Ni₃Sn₄ intermetallic (space group #12)
functional: DFT-LDA
cell volume (Z = 2): 238.1 Å³

BaHg₂(AsO₄)₂ (space group #148)
functional: r²SCAN
cell volume (hexagonal axes): 552.2 Å³
number of formula units Z: 3
volume per atom: 14.16 Å³

BiVSe4 (space group Cmcm)
functional: DFT-LDA
cell volume (Z = 4): 664.2 Å³
volume per atom: 27.67 Å³

sodium europium scandium oxide (Na₂EuScO₄) (space group #8)
functional: r²SCAN
cell volume (16 atoms): 206.2 Å³

indium bromide (InBr) (space group #225)
functional: r2SCAN+rVV10
cell volume: 281.0 Å³
number of formula units Z: 4
volume per atom: 35.13 Å³

BiCdO₂I (space group #36)
functional: r2SCAN+rVV10
cell volume: 447.4 Å³
number of atoms in the cell: 20

cerium tantalum carbide (CeTaC₂) (space group #62)
functional: GGA-PBEsol
cell volume: 223.0 Å³
number of formula units Z: 4

Mg₂Ni₂AgZn₅ intermetallic (space group #127)
functional: r²SCAN
cell volume (20 atoms): 295.0 Å³

potassium mercury sulfide (K₆HgS₄) (space group #186)
functional: HSEsol
cell volume: 646.1 Å³
number of formula units Z: 2

CsRbInGa2 (space group I4/mmm)
functional: r²SCAN
cell volume (20 atoms): 683.6 Å³
volume per atom: 34.18 Å³

Al₄PAs₂Sb (space group #25)
functional: GGA-PBEsol
cell volume: 189.0 Å³
number of formula units Z: 1

Ag₂InGaSeTe₃ (space group #1)
functional: AM05
cell volume: 247.3 Å³
number of formula units Z: 1

ordered Hf₀.₂₅Zr₀.₇₅O₂ (space group #121)
functional: GGA-PBE
cell volume: 275.2 Å³
number of atoms in the cell: 24

titanium iridium bromide (TiIrBr₆) (space group #15)
functional: PET-OMat-S+D3(BJ) (machine-learned potential)
cell volume (32 atoms): 841.9 Å³

barium vanadium tantalum oxide (Ba₄VTaO₈) (space group #12)
functional: PBE+U
cell volume: 453.3 Å³
number of atoms in the cell: 28
volume per atom: 16.19 Å³

LiGaSTe (space group #24)
functional: HSE
cell volume: 390.8 Å³
number of formula units Z: 4
volume per atom: 24.42 Å³

Nb₃Co₄Zn intermetallic (space group #166)
functional: GGA-PBEsol
cell volume (hexagonal axes, 24 atoms): 320.8 Å³

thallium mercury tantalum telluride (Tl₁₆Hg₇TaTe₁₆) (space group #1)
functional: r2SCAN+rVV10
cell volume: 1334 Å³
number of atoms in the cell: 40
volume per atom: 33.35 Å³

Y₅Ru₄Ag intermetallic (space group #123)
functional: r²SCAN
cell volume: 204.1 Å³
number of formula units Z: 1

Rb5SnF4 (space group I-4)
functional: r²SCAN
cell volume: 2130 Å³
number of formula units Z: 8

Fe2GeS2Se (space group Pc)
functional: PET-OMAD-S (machine-learned potential)
cell volume: 168.9 Å³
number of atoms in the cell: 12
volume per atom: 14.07 Å³

TiNi₈ intermetallic (space group #139)
functional: SevenNet-0 (machine-learned potential)
cell volume (Z = 2): 198.6 Å³

zinc sulfide (ZnS) (space group #87)
functional: PET-OMAD-S (machine-learned potential)
cell volume (16 atoms): 367.0 Å³

ordered Ga₀.₅Al₀.₅N (space group #156)
functional: GGA-PBE
cell volume (12 atoms): 134.3 Å³
volume per atom: 11.19 Å³

strontium nickel aluminum oxide (SrNi₂AlO₆) (space group #12)
functional: r²SCAN
cell volume: 241.8 Å³
number of atoms in the cell: 20

MgRh2Ni (space group I-4m2)
functional: SevenNet-l3i5 (machine-learned potential)
cell volume: 111.0 Å³
number of atoms in the cell: 8

LaLi3Al2 (space group P6/mmm)
functional: r²SCAN
remark: doubtful
cell volume (6 atoms): 127.8 Å³

TiTaRuCu intermetallic (space group #99)
functional: GGA-PBE
cell volume (4 atoms): 60.25 Å³
volume per atom: 15.06 Å³

LaIr₃ intermetallic (space group #166)
functional: optB88-vdW
cell volume (hexagonal axes): 678.6 Å³
number of atoms in the cell: 36

copper zinc gallium sulfide (CuZn₂GaS₄) (space group #82)
functional: GGA-PBEsol
cell volume (Z = 2): 299.7 Å³

Ti₂VAu intermetallic (space group #131)
functional: GGA-PBEsol
cell volume: 121.9 Å³
number of atoms in the cell: 8
volume per atom: 15.24 Å³

PdAl (space group P213)
functional: r²SCAN
cell volume (8 atoms): 115.1 Å³